First-principles data

| compound | symmetry | functional | result |
|---|---|---|---|
| InHg7S6Cl5 | P-1 | PBE0 | unit cell volume 1034 Å³; number of atoms in the cell 38 |
| Li2TaNbSe6 | R3 | GGA-PBE | unit cell volume (hexagonal axes) 668.8 Å³; number of atoms in the cell 30 |